DFT results

Compound, Space group, Case, Method, Remark, Result, measured
brownmillerite Sr2In2O5, Ima2, at 300 K, DFT-r2SCAN, -, median mean free path of heat-carrying phonons 28 nm; median v_g of heat-carrying phonons 2.6 km s⁻¹; median relaxation time of heat-carrying phonons 9.4 ps, -
lithium bismuth selenide (LiBiSe₂), R3̄m, -, DFT-r2SCAN, -, V_zz at the Li nucleus 0.013 ×10²¹ V/m²; η of the EFG at Li 0.00; magnitude of the Li quadrupole coupling constant 0.012 MHz; max. NQR freq. (Li) 0.006 MHz; V_zz at the Bi nucleus 3.30 ×10²¹ V/m²; η of the EFG at Bi 0.00, -
delta-GeS2, I41/acd, -, r2SCAN+rVV10 and r2SCAN, -, dimensionless Fröhlich coupling strength for electrons 0.670; e⁻ polaron binding energy 28 meV; polaron effective mass m*_p (electron) 0.70 m_e; α_h 1.29; polaron binding energy E_p (holes) 54 meV; polaron effective mass m_p* (holes) 2.7 m_e, -
Cs₂VO(P₂O₇), Pnma, -, r2SCAN+U, -, largest phonon frequency in the Brillouin zone 1257 cm-1; highest Γ-point LO phonon wavenumber 1256 cm-1; phonon band center 434 cm-1; Debye temperature from the mean phonon frequency 833 K; largest gap in the phonon spectrum 142 cm-1; ZPVE 80.7 meV per atom, -
MnTi2O5, C2/c, -, DFT-r2SCAN, -, compression modulus 174 GPa, -
V-Cr compound V₅Cr, Cmmm, -, DFT-r2SCAN, -, ⟨V_Bader⟩(V) 12.7 Å^3; ⟨V_Bader⟩(Cr) 14.6 Å^3, -
neptunium dihydride (NpH₂), Fm3̄m, -, DFT-r2SCAN, -, average volume per atom 13 Å3/atom, -
B₄TeO₈, C2/c, -, DFT-r2SCAN, -, 11 component of the elastic stiffness tensor in Voigt notation 303 GPa; 12 component of the elastic stiffness tensor in Voigt notation 57.9 GPa; 13 component of the elastic stiffness tensor in Voigt notation 84.1 GPa; 22 component of the elastic stiffness tensor in Voigt notation 359 GPa; 23 component of the elastic stiffness tensor in Voigt notation 43.7 GPa; 33 component of the elastic stiffness tensor in Voigt notation 237 GPa, -
Mn-Fe-Ru compound MnFe₂Ru, I4/mmm, -, r2SCAN + SOC, -, MCA constant 2.61 MJ/m³; magnetic anisotropy energy (MAE) 0.28 meV per magnetic atom; magnetic anisotropy field H_K 12 T; magnetic hardness parameter κ 3.18; theoretical (BH)_max 64 kJ/m³; net spin magnetization 0.57 T, -
Pd-Al compound Pd₅Al₆, Immm, -, DFT-r2SCAN, -, bare conduction-electron plasma energy E_p 5.62 eV; lowest unscreened intraband plasma energy over electric-field directions 4.95 eV; lowest bulk plasmon energy 2.48 eV; energy width of the transparent range above the plasmon 0.00 eV; LSPR quality factor −ε′/ε″ (λ = 633 nm) 1.6; solar absorptance of an opaque sample 31 %, -
Ba2In6Sn3, P-62m, -, DFT-r2SCAN, -, electronic density of states at the Fermi level N(E_F) 0.47 per eV per atom, -
MgZn2-type ScOs₂, -, -, PBE0, -, lattice parameter a 5.157 Å; unit cell dimension c 8.551 Å, "a = 5.179, c = 8.484 Å (C14)"
half-Heusler ZrIrAs, F-43m, -, DFT-r2SCAN, -, ΔE_f -1.1 eV per atom, -
ZrTa(PO4)3, R3c, -, DFT-r2SCAN, signs depend on the cell's orientation, d33 (SHG) -1.04 pm/V; d22 (SHG) 0.53 pm/V; d31 (SHG) 0.24 pm/V, -
Ru-Ga-Al compound RuGaAl, Fdd2, -, DFT-r2SCAN, -, ΔE_f -0.6 eV per atom, -
Ca5V3O13, P-6, -, r2SCAN+rVV10, -, density 3.22 g cm⁻³; decomposition energy (negative if stable) -2 meV per atom; cohesive energy E_c 6.06 eV per atom, -